Q: What does r2SCAN+U give for FeRuBr6 [P312]?
A: The conventional cell volume (8 atoms) is 233.3 Å³.

Task: estimate the DFT (PBEsol) result for MgCd2O3 [Cmc21].
Answer: conventional cell volume 350.7 Å³, number of atoms in the cell 24 and volume per atom 14.61 Å³

Q: What does DFT (r2SCAN) give for Mn5ZnGa4 [P4/mmm]?
A: The conventional cell volume is 141.5 Å³, the number of atoms in the cell is 10 and the volume per atom is 14.15 Å³.

Q: What does DFT (r2SCAN) give for Mn6Ga2C [P4/mmm]?
A: The conventional cell volume is 119.4 Å³ and the number of atoms in the cell is 9.

Task: estimate the SevenNet-l3i5 (machine-learned potential) result for AgSn [P63/mmc].
Answer: conventional cell volume 95.66 Å³, number of atoms in the cell 4 and volume per atom 23.92 Å³

Q: What does r2SCAN+rVV10 give for La4Ru2Cl [R-3m]?
A: The conventional cell volume (hexagonal axes, 21 atoms) is 613.4 Å³ and the volume per atom is 29.21 Å³.

Q: What does r2SCAN+D3(BJ) give for Hf4Ta4TeSe3 [I4mm]?
A: The conventional cell volume is 495.7 Å³ and the number of formula units Z is 2.

Q: What does DFT (PBE) give for NiCu6 [C2/m]?
A: The conventional cell volume is 164.0 Å³ and the number of atoms in the cell is 14.